DFT results

crystal & symmetry & functional & result \\
\hline
Tl3CrS3 & P21/m & r2SCAN+rVV10 & shear modulus G 18.3 GPa; Young's modulus (Y) 46.7 GPa; Poisson's ratio ν 0.27; mass per unit volume 7.55 g/cm3; bulk modulus −V(∂P/∂V) 33.6 GPa; universal anisotropy 1.5 \\
Ni3N & P6322 & DFT-r2SCAN & shear modulus G 79 GPa; Young's modulus (Y) 213 GPa \\
ThRhSn & P-62m & r2SCAN+rVV10 & shear modulus G 55 GPa; Young's modulus (Y) 146 GPa \\
cubic Ru$_{15}$NbTi$_{16}$ & Fm$\bar{3}$m, no. 225 & DFT-r2SCAN & shear modulus G 109 GPa; Young's modulus (Y) 280 GPa \\
monoclinic GaZn$_2$CuTe$_4$ & Pc, no. 7 & DFT-r2SCAN & shear modulus G 26 GPa; Young's modulus (Y) 67 GPa \\
monoclinic AlAg$_3$F$_6$ & P2$_1$/c, no. 14 & DFT-r2SCAN & shear modulus G 8.3 GPa; Young's modulus (Y) 24.0 GPa; Poisson's ratio ν 0.44; mass per unit volume 5.83 g/cm3; bulk modulus −V(∂P/∂V) 60.6 GPa; universal anisotropy 2.2 \\
Ga2(SO4)(TeO3)(OH)2 & P21/m & r2SCAN+rVV10 & shear modulus G 30.8 GPa; Young's modulus (Y) 79.0 GPa; Poisson's ratio ν 0.28; mass per unit volume 4.39 g/cm3; bulk modulus −V(∂P/∂V) 51.9 GPa; universal anisotropy 1.6 \\
ScRh6As4 & P-6m2 & DFT-r2SCAN & shear modulus G 57.2 GPa; Young's modulus (Y) 157 GPa; Poisson's ratio ν 0.37; mass per unit volume 9.54 g/cm3; bulk modulus −V(∂P/∂V) 198 GPa; universal anisotropy 0.30 \\